ilmenite SnCdO3 (space group R-3) by r2SCAN => cell volume V (hexagonal axes) 390.0 Å³, number of atoms in the cell 30, volume per atom 13.00 Å³
AlGe2Sb (space group I-42d) by r2SCAN+rVV10 => cell volume V (Z = 4) 418.2 Å³, volume per atom 26.14 Å³
AgPdPtSb (space group F-43m) by SevenNet-0 (machine-learned potential) => cell volume V (16 atoms) 282.4 Å³, volume per atom 17.65 Å³
InRu2Ti (space group P4/mmm) by PET-MAD-S 1.6 (machine-learned potential) => cell volume V 62.11 Å³, number of formula units Z 1, volume per atom 15.53 Å³
In2Ba2Se5 (space group Pbca) by RPBE => cell volume V (72 atoms) 2467 Å³, volume per atom 34.26 Å³
TaLaO4 (space group P-4m2) by revTPSS => cell volume V 75.31 Å³, number of formula units Z 1, volume per atom 12.55 Å³
K2BaS2 (space group P-3m1) by PBE => cell volume V (Z = 1) 167.0 Å³
MnScSi (space group P-62m) by r2SCAN => cell volume V (Z = 3) 148.1 Å³
P2Se3 (space group C2/m) by r2SCAN+D4 => cell volume V (Z = 4) 457.9 Å³
Ge2BiSbSe5 (space group Cm) by PBEsol => cell volume V 465.0 Å³, number of formula units Z 2
Hg3CoO2F6 (space group R-3m) by r2SCAN+rVV10 => cell volume V (hexagonal axes) 483.1 Å³, number of formula units Z 3
FeZn2OCl5 (space group Amm2) by r2SCAN+U+rVV10 => cell volume V 787.0 Å³, number of atoms in the cell 36
Ni2B (space group Pnma) by r2SCAN => cell volume V (12 atoms) 103.9 Å³
BeCdSSe (space group P3m1) by WC => cell volume V 82.19 Å³, number of atoms in the cell 4, volume per atom 20.55 Å³
PdCoO3 (space group R-3) by PBEsol => cell volume V (hexagonal axes) 292.2 Å³, number of atoms in the cell 30, volume per atom 9.741 Å³
AgLiPd2Zr2 (space group Amm2) by r2SCAN => cell volume V (12 atoms) 211.6 Å³
Mn2InO5 (space group Pbam) by r2SCAN+U => cell volume V (32 atoms) 343.7 Å³, volume per atom 10.74 Å³
SnCu4SiSe2Te4 (space group Cm) by PBEsol => cell volume V 598.3 Å³, number of atoms in the cell 24
hexagonal Li3P by PBEsol => cell volume V (Z = 2) 114.7 Å³
Li3SO4Br (space group P4/nmm) by r2SCAN => cell volume V 214.2 Å³, number of atoms in the cell 18
KLi2Sb (space group Fm-3m) by r2SCAN+D3(BJ) => cell volume V 359.4 Å³, number of formula units Z 4
GeSi2 (space group C2/m) by LDA => cell volume V 242.9 Å³, number of atoms in the cell 12
GaBe3Ni4 (space group Im-3m) by PBEsol => cell volume V 153.9 Å³, number of atoms in the cell 16, volume per atom 9.620 Å³
Cu3AsS4 (space group Pm) by r2SCAN => cell volume V (Z = 1) 146.9 Å³